First-principles data

Compound; Symmetry; Functional; Remark; Result
Dy2O2S; P63/mmc; r²SCAN; 4f moments left out; magnetic moment 0.00 μB/formula unit
Cr2CaS4; No. 227; r²SCAN; -; total magnetic moment per formula unit 6.00 Bohr magnetons
Bi2PbO6; No. 162; r²SCAN; -; net magnetic moment 0.00 μB per formula unit
Fe3Ni20B6; Fm-3m; r²SCAN; -; net moment per formula unit 14.51 μB